Calculated properties

formula; symmetry; method; remark; energy above the ground-state hull [meV per atom]; calculated density [g/cm^3]
K3PrTm2Se6; C2/m; r2SCAN+rVV10; 4f levels left out; 8; 5.15